Calculated properties

isotropic Eliashberg theory in PBEsol gives YMgPb [I4/mmm, tetragonal] a superconducting temperature by isotropic Eliashberg theory of 0.0 K.
isotropic Eliashberg theory in PBEsol predicts that BaPd₂P₄ [I4/mmm, tetragonal] has a superconducting temperature by isotropic Eliashberg theory of 0.0 K.